Simulation summary

CmTlPo2 [R-3m]; r²SCAN+rVV10; total magnetic moment 0.00 μB per formula unit
CmCu2P2 [P-3m1]; DFT-r2SCAN; total magnetic moment 6.61 μB per formula unit; saturation magnetization 0.90 T; spin polarization at the Fermi level -2 %
Cm2SeF4 [R-3m]; DFT-r2SCAN; total magnetic moment 0.00 μB per formula unit
Li5CmO5 [C2/m]; DFT-r2SCAN; total magnetic moment 5 μB per formula unit; saturation magnetization 0.49 T; spin polarization at the Fermi level 100 %